According to DFT (PBEsol), CsBiTe2 in #160 has a modulus of rigidity (Hill average) of 13.81 GPa, a Young's modulus (Voigt–Reuss–Hill average) of 35.39 GPa, an elastic modulus C11 of 41.63 GPa, an elastic modulus C12 of 17.50 GPa and an elastic modulus C13 of 19.12 GPa.